First-principles data

formula  symmetry  method  result
TlMgNpBr6  P-31c  r2SCAN+U  bromine 4p occupation number per atom 5.5; centroid of the occupied Br 4p PDOS (E_VBM = 0) -2.45 eV
ZrRu3Al2  P4/mmm  r2SCAN  zirconium 4d occupation number per atom 2.9; centre of gravity of the occupied Zr 4d states with respect to the Fermi energy -2.61 eV; ruthenium 4d occupation number per atom 7.5; centre of gravity of the occupied Ru 4d states with respect to the Fermi energy -2.10 eV; aluminum 3p occupation number per atom 2.0; centre of gravity of the occupied Al 3p states with respect to the Fermi energy -3.49 eV
Ca2Ni2O5  Pbam  r2SCAN+U  nickel 3d occupation number per atom 8.1; centre of gravity of the occupied Ni 3d states with respect to the Fermi energy -3.56 eV; oxygen 2p occupation number per atom 5.2; centre of gravity of the occupied O 2p states with respect to the Fermi energy -2.49 eV
La3Te5  P6_3/mcm  r2SCAN+rVV10  lanthanum 5d occupation number per atom 1.9; lanthanum 4f occupation number per atom 0.2; centre of gravity of the occupied La 4f states with respect to the Fermi energy -2.10 eV; tellurium 5s occupation number per atom 1.7; centre of gravity of the occupied Te 5s states with respect to the Fermi energy -11.25 eV; tellurium 5p occupation number per atom 4.4
FeCrIrO6  P-31c  r2SCAN+U  iron 3d occupation number per atom 5.6; centre of gravity of the occupied Fe 3d states with respect to the Fermi energy -6.69 eV; chromium 3d occupation number per atom 4.0; centre of gravity of the occupied Cr 3d states with respect to the Fermi energy -2.79 eV; iridium 5d occupation number per atom 6.2; centre of gravity of the occupied Ir 5d states with respect to the Fermi energy -5.02 eV
Ca4TiSn3Si4O20  P-1  r2SCAN  titanium 3d occupation number per atom 1.9; centroid of the occupied Ti 3d PDOS (E_VBM = 0) -2.94 eV; tin 5s occupation number per atom 0.6; centroid of the occupied Sn 5s PDOS (E_VBM = 0) -6.69 eV; tin 5p occupation number per atom 0.9; centroid of the occupied Sn 5p PDOS (E_VBM = 0) -4.09 eV
FrNaHgF6  P312  r2SCAN  mercury 5d occupation number per atom 9.3; centroid of the occupied Hg 5d PDOS (E_VBM = 0) -5.42 eV; fluorine 2p occupation number per atom 5.6; centroid of the occupied F 2p PDOS (E_VBM = 0) -1.70 eV
AgGaGeO4  I-4  r2SCAN  silver 4d occupation number per atom 9.9; centroid of the occupied Ag 4d PDOS (E_VBM = 0) -1.31 eV; gallium 4s occupation number per atom 0.5; centroid of the occupied Ga 4s PDOS (E_VBM = 0) -6.87 eV; gallium 4p occupation number per atom 0.8; centroid of the occupied Ga 4p PDOS (E_VBM = 0) -4.41 eV
Rh2Zn3Ga2  C2/m  r2SCAN  rhodium 4d occupation number per atom 8.6; centre of gravity of the occupied Rh 4d states with respect to the Fermi energy -2.55 eV; zinc 3d occupation number per atom 10; centre of gravity of the occupied Zn 3d states with respect to the Fermi energy -7.60 eV; gallium 4s occupation number per atom 1.2; centre of gravity of the occupied Ga 4s states with respect to the Fermi energy -7.02 eV
Ti4CSb2P  P-3m1  r2SCAN  titanium 3d occupation number per atom 3.0; centre of gravity of the occupied Ti 3d states with respect to the Fermi energy -2.31 eV; carbon 2p occupation number per atom 3.4; centre of gravity of the occupied C 2p states with respect to the Fermi energy -3.18 eV; antimony 5s occupation number per atom 1.6; centre of gravity of the occupied Sb 5s states with respect to the Fermi energy -9.86 eV
CrAgAu6  P4/mmm  r2SCAN  chromium 3d occupation number per atom 5.0; centre of gravity of the occupied Cr 3d states with respect to the Fermi energy -1.47 eV; silver 4d occupation number per atom 9.9; centre of gravity of the occupied Ag 4d states with respect to the Fermi energy -4.59 eV; gold 5d occupation number per atom 9.7; centre of gravity of the occupied Au 5d states with respect to the Fermi energy -4.49 eV
Ti2MnCoPt2Al2  P-4m2  r2SCAN  platinum 5d occupation number per atom 8.9; centre of gravity of the occupied Pt 5d states with respect to the Fermi energy -5.10 eV; aluminum 3p occupation number per atom 2.6; centre of gravity of the occupied Al 3p states with respect to the Fermi energy -4.15 eV
RbBa2TeO6  P21/c  r2SCAN  tellurium 5p occupation number per atom 1.2; centre of gravity of the occupied Te 5p states with respect to the Fermi energy -4.50 eV; oxygen 2p occupation number per atom 5.1; centre of gravity of the occupied O 2p states with respect to the Fermi energy -1.76 eV
AgZn5Al6  Cmmm  r2SCAN  silver 4d occupation number per atom 9.7; centre of gravity of the occupied Ag 4d states with respect to the Fermi energy -6.03 eV; zinc 3d occupation number per atom 9.9; centre of gravity of the occupied Zn 3d states with respect to the Fermi energy -7.97 eV; aluminum 3p occupation number per atom 2.7; centre of gravity of the occupied Al 3p states with respect to the Fermi energy -4.41 eV
CaLa2Pt2  P4/mbm  r2SCAN  lanthanum 5d occupation number per atom 2.2; centre of gravity of the occupied La 5d states with respect to the Fermi energy -2.40 eV; lanthanum 4f occupation number per atom 0.2; centre of gravity of the occupied La 4f states with respect to the Fermi energy -2.34 eV; platinum 5d occupation number per atom 9.1; centre of gravity of the occupied Pt 5d states with respect to the Fermi energy -3.34 eV
Ca2TeS  R-3m  r2SCAN+rVV10  tellurium 5s occupation number per atom 1.8; centroid of the occupied Te 5s PDOS (E_VBM = 0) -10.17 eV; tellurium 5p occupation number per atom 5.4; centroid of the occupied Te 5p PDOS (E_VBM = 0) -1.69 eV; sulfur 3p occupation number per atom 5.4; centroid of the occupied S 3p PDOS (E_VBM = 0) -2.65 eV
K2TcOCl5  Pnma  r2SCAN+rVV10  potassium 3p occupation number per atom 6.0; centroid of the occupied K 3p PDOS (E_VBM = 0) -12.52 eV; technetium 4d occupation number per atom 5.0; centroid of the occupied Tc 4d PDOS (E_VBM = 0) -3.95 eV; oxygen 2p occupation number per atom 4.3; centroid of the occupied O 2p PDOS (E_VBM = 0) -5.49 eV
Rb3(AsF6)Cl2  C2/m  r2SCAN  rubidium 4p occupation number per atom 6.0; centroid of the occupied Rb 4p PDOS (E_VBM = 0) -8.75 eV; arsenic 4s occupation number per atom 0.6; centroid of the occupied As 4s PDOS (E_VBM = 0) -10.98 eV; arsenic 4p occupation number per atom 0.9; centroid of the occupied As 4p PDOS (E_VBM = 0) -7.12 eV
BaBeBr4  Pnna  r2SCAN+rVV10  barium 5p occupation number per atom 6.0; centroid of the occupied Ba 5p PDOS (E_VBM = 0) -11.38 eV; bromine 4p occupation number per atom 5.5; centroid of the occupied Br 4p PDOS (E_VBM = 0) -1.46 eV
Mg3Pt4Al7  C2/m  r2SCAN  platinum 5d occupation number per atom 9.2; centre of gravity of the occupied Pt 5d states with respect to the Fermi energy -4.33 eV; aluminum 3p occupation number per atom 2.4; centre of gravity of the occupied Al 3p states with respect to the Fermi energy -4.03 eV
double perovskite NaLa2TaO6  -  r2SCAN  lanthanum 5d occupation number per atom 1.1; centroid of the occupied La 5d PDOS (E_VBM = 0) -2.21 eV; lanthanum 4f occupation number per atom 0.2; centroid of the occupied La 4f PDOS (E_VBM = 0) -1.26 eV; tantalum 5d occupation number per atom 2.3; centroid of the occupied Ta 5d PDOS (E_VBM = 0) -3.12 eV
CrTa2Se6  C2/m  r2SCAN+rVV10  chromium 3d occupation number per atom 4.8; centre of gravity of the occupied Cr 3d states with respect to the Fermi energy -2.78 eV; tantalum 5d occupation number per atom 3.7; selenium 4p occupation number per atom 4.4; centre of gravity of the occupied Se 4p states with respect to the Fermi energy -3.59 eV
Y4Ni3Bi8  P-4m2  r2SCAN+rVV10  yttrium 4d occupation number per atom 2.1; centre of gravity of the occupied Y 4d states with respect to the Fermi energy -2.40 eV; nickel 3d occupation number per atom 9.0; centre of gravity of the occupied Ni 3d states with respect to the Fermi energy -1.71 eV; bismuth 6s occupation number per atom 1.7; centre of gravity of the occupied Bi 6s states with respect to the Fermi energy -11.14 eV
NiAl2S4  P4_122  r2SCAN  nickel 3d occupation number per atom 8.5; centroid of the occupied Ni 3d PDOS (E_VBM = 0) -2.30 eV; aluminum 3p occupation number per atom 1.6; sulfur 3p occupation number per atom 4.8; centroid of the occupied S 3p PDOS (E_VBM = 0) -3.35 eV
PdGeS3  Cmc21  r2SCAN+rVV10  palladium 4d occupation number per atom 8.9; centroid of the occupied Pd 4d PDOS (E_VBM = 0) -2.92 eV; germanium 4s occupation number per atom 1.2; centroid of the occupied Ge 4s PDOS (E_VBM = 0) -10.68 eV; germanium 4p occupation number per atom 2.2; sulfur 3p occupation number per atom 4.5
YPdGa  Pnma  r2SCAN  yttrium 4d occupation number per atom 2.0; centre of gravity of the occupied Y 4d states with respect to the Fermi energy -2.41 eV; palladium 4d occupation number per atom 9.2; centre of gravity of the occupied Pd 4d states with respect to the Fermi energy -3.51 eV; gallium 4s occupation number per atom 1.2; centre of gravity of the occupied Ga 4s states with respect to the Fermi energy -6.60 eV
C6H15Cl3N3Sc  P2_1/m  r2SCAN+rVV10  nitrogen 2p occupation number per atom 3.3; centroid of the occupied N 2p PDOS (E_VBM = 0) -3.76 eV; hydrogen 1s occupation number per atom 0.7; centroid of the occupied H 1s PDOS (E_VBM = 0) -4.70 eV; scandium 3d occupation number per atom 1.3; centroid of the occupied Sc 3d PDOS (E_VBM = 0) -1.33 eV
Mg2HgTe3  Cc  r2SCAN+rVV10  mercury 5d occupation number per atom 10; centroid of the occupied Hg 5d PDOS (E_VBM = 0) -6.34 eV; tellurium 5s occupation number per atom 1.9; centroid of the occupied Te 5s PDOS (E_VBM = 0) -10.45 eV; tellurium 5p occupation number per atom 5.2; centroid of the occupied Te 5p PDOS (E_VBM = 0) -1.70 eV
La2CoNi3  R-3m  r2SCAN  cobalt 3d occupation number per atom 7.8; centre of gravity of the occupied Co 3d states with respect to the Fermi energy -1.85 eV
SrYCuTe2S  Cmcm  r2SCAN+rVV10  yttrium 4d occupation number per atom 2.0; copper 3d occupation number per atom 9.8; centroid of the occupied Cu 3d PDOS (E_VBM = 0) -2.19 eV; tellurium 5s occupation number per atom 1.8; centroid of the occupied Te 5s PDOS (E_VBM = 0) -10.92 eV; tellurium 5p occupation number per atom 4.9
C14H14Cl2N2O4  P2_1  r2SCAN+rVV10  carbon 2p occupation number per atom 2.6; centroid of the occupied C 2p PDOS (E_VBM = 0) -4.98 eV; hydrogen 1s occupation number per atom 0.6; centroid of the occupied H 1s PDOS (E_VBM = 0) -5.75 eV; oxygen 2p occupation number per atom 4.5; centroid of the occupied O 2p PDOS (E_VBM = 0) -3.82 eV
YInSn  P3m1  r2SCAN  yttrium 4d occupation number per atom 2.1; centre of gravity of the occupied Y 4d states with respect to the Fermi energy -2.59 eV; indium 5s occupation number per atom 1.2; centre of gravity of the occupied In 5s states with respect to the Fermi energy -6.51 eV; indium 5p occupation number per atom 2.1; centre of gravity of the occupied In 5p states with respect to the Fermi energy -3.60 eV